DFT results

* Sb3O4Cl in P2/c: r2SCAN meta-GGA effective mass of electrons at an angle of 17° to the crystallographic c axis 0.81 m_0, CB effective mass me* at 17° from the a* direction 1.1 m_0, electron effective mass along b 1.2 m_0
* Li2EuGeSe4 in I-42m: r2SCAN meta-GGA in-plane (ab) electron effective mass 0.54 m_0, electron effective mass me* along the c direction 0.42 m_0
* AgNb13O33 in C2: r2SCAN meta-GGA electron effective mass along b 0.47 m_0, electron effective mass me* along the c direction 1.2 m_0
* Ag3VO4 (silver orthovanadate) in I-42m, No. 121: r2SCAN meta-GGA in-plane (ab) electron effective mass 0.69 m_0, electron effective mass me* along the c direction 0.68 m_0
* LiErO2 in P21/c: r2SCAN meta-GGA effective mass of electrons at an angle of 7° to [10−1] 0.38 m_0, electron effective mass along b 0.53 m_0, effective mass of electrons at an angle of 8° to [101] 0.54 m_0
* C6H14Cl4N2Pd in P-1, No. 2: r2SCAN+rVV10 electron effective mass along [1−10] 1.5 m_0
* C2H12ClNNa2O8P2 in P21/m, No. 11: r2SCAN+rVV10 effective mass of electrons at an angle of 3° to [10−1] 0.88 m_0, effective electron mass m*e (⊥ to that direction) 0.66 m_0
* Sr2MoO4 in Pbca, No. 61: r2SCAN+U electron effective mass along b 1.6 m_0, electron effective mass me* along the c direction 5.0 m_0, conduction-band effective mass along a 5.0 m_0
* mullite-type YMn2O5: r2SCAN+U electron effective mass me* along the c direction 1.8 m_0, electron effective mass along b 23 m_0, conduction-band effective mass along a 28 m_0
* RbAgHfF6 in P-31c, No. 163: r2SCAN meta-GGA in-plane (ab) electron effective mass 0.66 m_0, electron effective mass me* along the c direction 0.81 m_0
* K4Nb2O7 in C2/m, No. 12: r2SCAN meta-GGA electron effective mass along b 0.59 m_0, effective mass of electrons at an angle of 11° to [101] 0.64 m_0, effective mass of electrons at an angle of 12° to [10−1] 0.75 m_0
* RhSbP in P21/c, No. 14: r2SCAN meta-GGA effective mass of electrons at an angle of 20° to the crystallographic c axis 0.40 m_0, electron effective mass along b 0.83 m_0, CB effective mass me* at 20° from the a* direction 1.5 m_0
* C4H4N2 in P21/c, No. 14: r2SCAN+rVV10 electron effective mass along b 2.6 m_0, electron effective mass along [101] 17 m_0, electron effective mass along [10−1] 22 m_0
* Rb2TlUCl8 in P2/m, No. 10: r2SCAN+U effective mass of electrons at an angle of 2° to [101] 15 m_0, electron effective mass along b 50 m_0
* Ba3AsN in P63/mmc, No. 194: r2SCAN+rVV10 in-plane (ab) electron effective mass 0.31 m_0, electron effective mass me* along the c direction 1.2 m_0
* Cs2CeO3 in Cmc21: r2SCAN meta-GGA electron effective mass me* along the c direction 36 m_0
* Cs2PbCeSe4 in P2/m, No. 10: r2SCAN+rVV10 electron effective mass along b 7.2 m_0
* Na4SiO4 in P-1: r2SCAN meta-GGA effective mass of electrons at an angle of 17° to [1−10] 0.47 m_0, effective mass of electrons at an angle of 3° to [110] 0.49 m_0, me* (17° from c*) 0.50 m_0
* NaMg2IO6 in Pnnm, No. 58: r2SCAN meta-GGA conduction-band effective mass along a 0.50 m_0, electron effective mass me* along the c direction 0.52 m_0, electron effective mass along b 0.68 m_0
* Sr2NpN3 in Cmc21, No. 36: r2SCAN meta-GGA electron effective mass along b 1.4 m_0, electron effective mass me* along the c direction 4.6 m_0
* KScP2S6 in Fdd2: r2SCAN+rVV10 electron effective mass me* along the c direction 5.3 m_0, electron effective mass along b 6.0 m_0, conduction-band effective mass along a 6.3 m_0
* Ag2F3 in C2/c: r2SCAN meta-GGA CB effective mass me* at 11° from the a* direction 1.1 m_0, electron effective mass along b 4.0 m_0, effective mass of electrons at an angle of 11° to the crystallographic c axis 7.7 m_0
* CuCdF5 in P-1, No. 2: r2SCAN meta-GGA effective mass of electrons at an angle of 5° to the crystallographic c axis 1.4 m_0, me* at 13° from the (010) plane normal 12 m_0
* RbTlSe2 in I4/mcm: r2SCAN+rVV10 in-plane (ab) electron effective mass 0.61 m_0, electron effective mass me* along the c direction 0.22 m_0